Simulation summary

Compound  Space group  Case  expt.  Method  Remark  Result
CaScGeH  P$\bar{6}$m2, #187  -  -  DFT (PBEsol)  -  formation enthalpy -0.58 eV per atom
Li$_{3}$Ga$_{2}$  R$\bar{3}$m, #166  -  -  r2SCAN meta-GGA  -  electronic DOS in a window of about ±0.2 eV centered on the Fermi energy 0.175 states/eV per atom
ScTaO$_{4}$  Cmmm, #65  point defect Sc$_{\mathrm{Ta}}^{0}$, 24 atoms/cell  -  LAK  doubtful: the moment doesn't fit the electron count, so bands are partly filled on this k-mesh  total spin moment per cell 1.281 μ_B; largest atomic spin magnetic moment 0.229 μ_B
Al$_{3}$P$_{2}$As  P3m1, #156  -  -  DFT (PBE)  -  min. optical phonon freq. at Γ (imag. as negative) 78.55 1/cm
Cs$_{2}$NaGaP$_{2}$  Ibam, #72  -  Cs2NaGaP2 (phase not stated): density 4.01 g/cm³ (orthorhombic, X-ray density)  rev-vdW-DF2  -  theoretical density 4.03 g/cm^3
Ac$_{2}$NiCoO$_{6}$  Fm$\bar{3}$m, #225  -  -  r2SCAN+U  -  volume per atom 11.9 Å³/atom
GaAl$_{2}$P$_{2}$Sb  I$\bar{4}$m2, #119  with the lattice vectors of GaAl$_{2}$P$_{2}$As  -  DFT (PBEsol)  -  m$_{e}$* 0.31 m0
CsCl-type IrAl  -  -  -  DFT (PBE)  -  volume per atom 13.7 Å³/atom
K$_{2}$CaF$_{4}$  I4/mmm, #139  -  -  DFT-LDA  doubtful: it includes the strain energy of another functional's geometry  formation enthalpy -3.39 eV per atom
nickel scandium ruthenium oxide (Ni2ScRuO6)  R3  -  -  r2SCAN+U  -  highest magnetic moment on any atom 1.65 μ_B; μ$_{0M}$ 0.11 T; energy by which FM order is favored over the best competing order -89 meV per magnetic atom
zinc-blende AlP  F$\bar{4}$3m, #216  (001) biaxial strain, ε = -1.2%  -  GFN1-xTB (tight binding)  -  strain energy 1.982 meV per atom; mean in-plane stress σ$_{∥}$ (positive = tensile) -1.270 GPa
Lu$_{2}$UO$_{6}$  Immm, #71  -  -  r2SCAN meta-GGA  -  formation enthalpy -3.69 eV per atom
Mg$_{4}$Zr$_{5}$Ni$_{6}$  Amm2, #38  -  -  PBEsol, quasi-harmonic to first order  -  orientationally averaged linear TEC α at room temperature (GGA-PBEsol) 10.6 ppm/°C; linear thermal expansivity α averaged from 300 K to 1000 K using the PBEsol functional 11.2 ppm/°C; PBEsol Grüneisen parameter γ at room temperature 1.43
W$_{3}$Re$_{2}$  R$\bar{3}$m, #166  -  -  r2SCAN meta-GGA  -  electronic DOS in a window of about ±0.2 eV centered on the Fermi energy 0.640 states/eV per atom; G$_{Hill}$ 171.4 GPa; VRH-averaged elastic modulus E 440.9 GPa; elastic stiffness c11 581.7 GPa; elastic stiffness c12 247.8 GPa; elastic stiffness c13 209.2 GPa
HfSiC$_{2}$  P3m1, #156  under uniaxial strain of +3% in the [1$\bar{1}$00] direction  -  DFT-LDA  -  volume per atom 12.9 Å³/atom
Ba$_{2}$HfTaO$_{6}$  Fm$\bar{3}$m, #225  -  -  r2SCAN meta-GGA  -  theoretical density 8.59 g/cm^3; signed distance to the hull of all other phases (positive above) 34 meV per atom; cohesive energy 6.92 eV per atom; D(E$_{F}$) 0.21 per eV per atom